Computed values

compound & space group & theory & result \\
\hline
VNb3La4O16 & P-4, #81 & r2SCAN+rVV10 & magnetization M 0.00 μB/atom \\
Cs2PbCl6 (cesium hexachloroplumbate(IV)) & Fm-3m, #225 & GW (G0W0 from r2SCAN) & computed direct band gap 3.61 eV; Z_VBM 0.75; quasiparticle residue at the bottom of the conduction band 0.80; bandgap calculated with spin–orbit coupling (SOC) 3.58 eV; computed minimum direct band gap with spin-orbit coupling 3.62 eV \\
AgBr4Cl & P-1, #2 & r2SCAN+rVV10 & distance to the convex hull 70 meV/atom; E_coh 1.90 eV per atom; mass per unit volume 4.39 g/cm3 \\
Ag5ScCa4 & P4/mmm, #123 & r2SCAN & compression modulus 46 GPa \\
CoCaN & P4_2/mmc, #131 & PBEsol & mass per unit volume 4.38 g/cm3; energy relative to competing phases -56 meV/atom; density of states at the Fermi energy 0.27 per eV per atom \\
Cs2BO3 & P6_3/mmc, #194 & r2SCAN & electron DOS effective mass 11 mₑ; effective density of states for electrons at room temperature 8.7e+20 cm⁻³; gap to the next-higher conduction band in the same spin channel 0.00 eV; separation between Ec↑ and Ec↓ 3.40 eV; hole eff. mass 9.0 mₑ; hole density-of-states effective mass 9.4 mₑ \\
tetragonal CdZnTe2(112) [zincblende (110)] with a hexagonal molybdenum ditelluride (0001) overlayer & - & r2SCAN+rVV10 & separation work 0.22 J m-2; minimum atom–atom distance between film and substrate 3.81 Å; interface dipole (ID) -0.02 eV \\
Ru3Mg2O8 & C2/m, #12 & HSEsol & magnetization M 0.31 μB/atom \\